Calculated properties

crystal, space group, method, result
monoclinic Rb2CeNdSe4, P2/m, r²SCAN+rVV10, Rb 4p electron count per atom (filled states) 6.0; Rb 4p-band center vs. VBM (occupied states) -11.64 eV; Ce 5d electron count per atom (filled states) 1.7; Ce 4f electron count per atom (filled states) 1.2; Ce 4f-band center vs. VBM (occupied states) -0.20 eV; Nd 5d electron count per atom (filled states) 1.8
monoclinic La4PdPt2, C2/m, r²SCAN, Pt 5d electron count per atom (filled states) 8.8; occupied Pt 5d band center relative to the Fermi level -3.83 eV
monoclinic BaAg2GeSeS3, Cm, r²SCAN+rVV10, Ge 4p electron count per atom (filled states) 2.2; Se 4p electron count per atom (filled states) 4.8; Se 4p-band center vs. VBM (occupied states) -3.23 eV; S 3p electron count per atom (filled states) 4.9; S 3p-band center vs. VBM (occupied states) -3.59 eV
K2GdF6, P-62m, r²SCAN, F 2p electron count per atom (filled states) 5.6; F 2p-band center vs. VBM (occupied states) -1.22 eV
K3Pd3As2, R-3m, r²SCAN+rVV10, As 4p electron count per atom (filled states) 4.0; occupied As 4p band center relative to the Fermi level -2.16 eV
tetragonal NpMn2Ge2, I4/mmm, r²SCAN, Ge 4s electron count per atom (filled states) 1.3; occupied Ge 4s band center relative to the Fermi level -9.23 eV; Ge 4p electron count per atom (filled states) 3.2; occupied Ge 4p band center relative to the Fermi level -3.20 eV
C12H14N4O8P2, P-1, r²SCAN+rVV10, O 2p electron count per atom (filled states) 5.0; O 2p-band center vs. VBM (occupied states) -2.64 eV; N 2p electron count per atom (filled states) 3.5; N 2p-band center vs. VBM (occupied states) -3.47 eV
hexagonal SrMg2Pd3, P6/mmm, r²SCAN, Pd 4d electron count per atom (filled states) 9.6; occupied Pd 4d band center relative to the Fermi level -2.89 eV
cubic BaPdGe, P213, r²SCAN, Ba 5p electron count per atom (filled states) 6.0; occupied Ba 5p band center relative to the Fermi level -13.77 eV; Pd 4d electron count per atom (filled states) 9.4; occupied Pd 4d band center relative to the Fermi level -3.29 eV; Ge 4s electron count per atom (filled states) 1.6; occupied Ge 4s band center relative to the Fermi level -8.37 eV
hexagonal Sr5Ga5Bi, P-6m2, r²SCAN, Ga 4s electron count per atom (filled states) 1.2; occupied Ga 4s band center relative to the Fermi level -6.22 eV; Ga 4p electron count per atom (filled states) 2.6; Bi 6s electron count per atom (filled states) 1.8; occupied Bi 6s band center relative to the Fermi level -11.08 eV; Bi 6p electron count per atom (filled states) 4.8
cubic La4Mn6O19, I23, r²SCAN+U, La 5d electron count per atom (filled states) 1.1; occupied La 5d band center relative to the Fermi level -2.57 eV; La 4f electron count per atom (filled states) 0.2; occupied La 4f band center relative to the Fermi level -1.67 eV; Mn 3d electron count per atom (filled states) 4.8; occupied Mn 3d band center relative to the Fermi level -3.82 eV
monoclinic LaPdAuSn2, P21/m, r²SCAN, Au 5d electron count per atom (filled states) 9.6; occupied Au 5d band center relative to the Fermi level -4.93 eV; Sn 5s electron count per atom (filled states) 1.4; occupied Sn 5s band center relative to the Fermi level -7.73 eV; Sn 5p electron count per atom (filled states) 2.8; occupied Sn 5p band center relative to the Fermi level -3.02 eV
monoclinic NiFeCrO4, P21, r²SCAN+U, O 2p electron count per atom (filled states) 5.2; O 2p-band center vs. VBM (occupied states) -3.65 eV
NaCrGe2O6, C2/c, r²SCAN+U, O 2p electron count per atom (filled states) 5.1; O 2p-band center vs. VBM (occupied states) -3.24 eV
tetragonal YRu2Ga2C, P4/mmm, r²SCAN, Ga 4p electron count per atom (filled states) 2.2; occupied Ga 4p band center relative to the Fermi level -3.63 eV; C 2p electron count per atom (filled states) 3.1; occupied C 2p band center relative to the Fermi level -5.25 eV
orthorhombic Pt6Zn5Ge, Immm, r²SCAN, Pt 5d electron count per atom (filled states) 9.3; occupied Pt 5d band center relative to the Fermi level -3.64 eV; Zn 3d electron count per atom (filled states) 10; occupied Zn 3d band center relative to the Fermi level -7.62 eV; Ge 4s electron count per atom (filled states) 1.5; occupied Ge 4s band center relative to the Fermi level -10.22 eV